{"compound": "FePt2Hg", "space_group": "P4/mmm", "method": "PET-OMat-S (machine-learned potential)", "remark": "without LO-TO splitting", "top zone-centre optical mode [cm-1]": 243}
{"compound": "Co2O(PO4)", "space_group": "C2/c", "system": "at 300 K", "method": "r2SCAN+U", "κL along a [W m-1 K-1]": 7.8, "lattice thermal conductivity κl in the b direction [W m-1 K-1]": 7.1, "lattice part of the thermal conductivity along c [W m-1 K-1]": 6.1}
{"compound": "Ta3W2Mo3", "space_group": "Pmmm", "system": "+2% biaxial strain in the (001) plane, other dimensions held", "method": "DFT (PBEsol)", "DOS within ~0.2 eV of EF [states/eV per atom]": 0.528, "total energy per atom referenced to zero strain [meV atom⁻¹]": 23.41, "mean in-plane normal stress in the tension-positive convention [GPa]": 11.34}
{"compound": "Sc2MgZn3", "space_group": "P4/mmm", "method": "DFT (r2SCAN)", "average Bader volume of Sc [Å3]": 12.2, "average Bader volume of Mg [Å3]": 6.6, "average Bader volume of Zn [Å3]": 25.8}
{"compound": "KMnVBr6", "space_group": "C2/c", "method": "r2SCAN+U+rVV10", "E_hull [meV atom⁻¹]": 30, "mass density [g/cm³]": 3.73}
{"compound": "Ta4NiP", "space_group": "P4/mcc", "method": "DFT (r2SCAN)", "superconducting energy gap [meV]": 0.18, "relative spread of the superconducting gap [%]": 47, "London penetration depth λL [nm]": 75, "SC coherence length (ξ) [nm]": 240, "renormalized Sommerfeld coefficient γ0(1 + λep) [mJ/(K² mol of formula units)]": 13, "N_↑(EF) + N_↓(EF) [per eV per atom]": 0.63}
{"compound": "C6H10F6N2Si", "space_group": "P2/c", "system": "at 8 GPa", "method": "HSE06+D3", "calculated electronic band gap [eV]": 4.97}
{"compound": "Sr2CdUO6", "space_group": "P21/c", "system": "mobile electrons", "method": "r2SCAN+SOC", "remark": "The undoped crystal's own electrons and holes change the coefficient by 10 μV/K or more up to 10¹⁸ per cm³ at 900 K, and the second set's often at heavier doping and lower temperature too. Those values hang on the gap, and on giving electrons and holes the same relaxation time. r2SCAN usually makes a gap too narrow. HSE06 gives these bands a gap of 3.47 eV; The electrons are so heavy that they may hop rather than move in bands, which the calculation assumes", "max. power factor/τ (T = 300 K) [×10¹⁰ W/(m K² s)]": 0.35, "max. power factor/τ (T = 600 K) [×10¹⁰ W/(m K² s)]": 0.18, "max. power factor/τ (T = 900 K) [×10¹⁰ W/(m K² s)]": 0.12}
{"compound": "Tl2Au4S3", "space_group": "Pmmn", "system": "at 300 K", "method": "DFT (r2SCAN)", "lattice component of thermal conductivity (κl) [W m-1 K-1]": 0.48, "isotopically pure κph [W m-1 K-1]": 0.48, "polycrystalline lattice thermal conductivity (100 nm grain size) [W m-1 K-1]": 0.43, "lattice thermal diffusivity (D_lat) [mm²/s]": 0.30, "isochoric volumetric heat capacity [MJ/(m³ K)]": 1.59, "heat-capacity-weighted anharmonic linewidth-to-frequency ratio in percent": 6.0}
{"compound": "ThSi2-type YSi2", "space_group": "I41/amd", "system": "dilute-limit Ta incorporation", "method": "DFT (r2SCAN)", "remark": "it replaces Si; with a chemical potential of 0.0 eV for the replaced atom", "solution energy relative to the elemental solute [eV]": 1.44}
{"compound": "GeS (001)/Ge (111)", "method": "r2SCAN+rVV10", "work of separation [J m⁻²]": 0.749, "shortest interatomic distance across the interface [angstrom]": 2.47, "interfacial dipole [eV]": -0.572}
{"compound": "MgIn2GeN4", "space_group": "I-42m", "system": "-0.5% biaxial strain in the (100) plane", "method": "DFT (r2SCAN)", "remark": "without LO-TO splitting", "top zone-centre optical mode [cm-1]": 698}
{"compound": "RbHgPuS3", "space_group": "Cmcm", "method": "r2SCAN+rVV10", "m*_DOS (electrons) [m_0]": 5.3, "conduction band effective density of states Nc at room temperature [per cm³]": 3e+20, "CB1–CB2 separation within the CBM spin channel [eV]": 0.08, "exchange splitting between the conduction band minima of the two spin channels [eV]": 0.19, "effective mass (holes) [m_0]": 3.4, "hole DOS effective mass [m_0]": 2.4}
{"compound": "FeCo2B", "space_group": "Pnma", "method": "DFT (r2SCAN)", "Fe a-axis RMS displacement at 298 K [angstrom]": 0.062, "rms vibrational amplitude of Fe in the b direction at 298 K [angstrom]": 0.069, "Fe c-axis RMS displacement at 298 K [angstrom]": 0.072, "Co a-axis RMS displacement at 298 K [angstrom]": 0.065, "rms vibrational amplitude of Co in the b direction at 298 K [angstrom]": 0.060, "Co c-axis RMS displacement at 298 K [angstrom]": 0.063}
{"compound": "WTi3Si2Ge2", "space_group": "Pmmm", "method": "DFT (r2SCAN)", "cell volume per atom [A^3/atom]": 15.1}
{"compound": "Ca6Pd5Au", "space_group": "Immm", "method": "DFT (r2SCAN)", "ε2 at 0.5 eV excluding the intraband (Drude) term": 21, "ε2 at 0.75 eV excluding the intraband (Drude) term": 40, "ε2 at 1 eV excluding the intraband (Drude) term": 58, "ε2 at 1.25 eV excluding the intraband (Drude) term": 42, "ε2 at 1.5 eV excluding the intraband (Drude) term": 20, "ε2 at 2 eV excluding the intraband (Drude) term": 7.4}
{"compound": "Li2Ba2CeSe5", "space_group": "C2/m", "method": "r2SCAN+rVV10", "energy separation ΔE to the next valence band [eV]": 0.02}
{"compound": "MgPdGa", "space_group": "Pnma", "method": "DFT (r2SCAN)", "first-neighbor distance r(Pd–Ga) [angstrom]": 2.52, "first-neighbor distance r(Mg–Pd) [angstrom]": 2.74}
{"compound": "In3Sn2As3", "space_group": "R3m", "system": "start: HSE06", "method": "G0W0@HSE06 with spin-orbit coupling", "energy margin of the class assignment at the G0W0 level [eV]": 0.25}
{"compound": "Ca2Co", "space_group": "I4/mmm", "method": "DFT (r2SCAN)", "CIELAB lightness L*": 76, "redness (a*)": 2, "b* value": -3, "C*": 4}
{"compound": "FeC6Ge2N6", "space_group": "P-3", "system": "on the lattice of FeC6Sn2N6", "method": "HSE06+BSE", "EX (lowest bright state) [eV]": 4.309, "index of refraction n at a wavelength of 589 nm accounting for electron-hole attraction": 2.103}
{"compound": "CsTlCdBr4", "space_group": "P21/m", "method": "r2SCAN+rVV10", "average electron effective mass [m_0]": 1.40}
{"compound": "Hf3N4", "space_group": "C2/m", "system": "-2.25% biaxial strain in the (001) plane, other dimensions held", "method": "DFT (r2SCAN)", "total energy per atom referenced to zero strain [meV atom⁻¹]": 21.53, "mean in-plane normal stress in the tension-positive convention [GPa]": -12.28}
{"compound": "Sc5As2Se2", "space_group": "Cmce", "method": "DFT (r2SCAN)", "fractional change in magnetic moment per fractional change in volume": 5.44, "bulk modulus under hydrostatic loading [GPa]": 79.9}
{"compound": "HfZrO4", "space_group": "Pc", "system": "Sr on Hf's site next to Y on Zr's site, an ordered alloy", "method": "PBE0", "remark": "the host may rearrange around Sr_Hf–Y_Zr(0)", "(0/-) charge transition level above the VBM [eV]": 1.20}
{"compound": "RbBiTe2", "space_group": "R-3m", "method": "DFT (PBEsol)", "wavenumber of the lowest-lying optical phonon at the Brillouin zone centre (negative if imaginary) [cm-1]": 54.87}
{"compound": "Ba2PdH2S10O34", "space_group": "P-1", "method": "DFT (r2SCAN)", "E_hull [meV atom⁻¹]": 0.0, "cohesive energy per atom [eV per atom]": 4.32, "mass density [g/cm³]": 3.05}
{"compound": "Li4AlCr3O8", "space_group": "P-1", "method": "r2SCAN+U", "energy separation to the next valence band of the same spin [eV]": 0.14}
{"compound": "Ti3Ni2Zn3", "space_group": "P-62m", "method": "DFT (r2SCAN)", "bulk modulus B [GPa]": 137}
{"compound": "CdZn4SSe4", "space_group": "I-4m2", "system": "(100) surface plane, 4.0 Å film", "method": "DFT (PBEsol)", "γ_surf [J m⁻²]": 0.34}
{"compound": "NH4Be(NH3)F3·NH3", "space_group": "P212121", "method": "r2SCAN+rVV10", "hole effective mass along the a axis [m_0]": 7.0}
{"compound": "NaZnVF6", "space_group": "P-31c", "method": "r2SCAN+U shifted to the HSE06 gap", "long-wavelength refractive index": 1.46, "optical dielectric constant": 2.14, "optical constant n at 589 nm": 1.47, "long-wavelength birefringence": 0.043, "refractive-index anisotropy at 589 nm": 0.045, "Abbe's number": 71}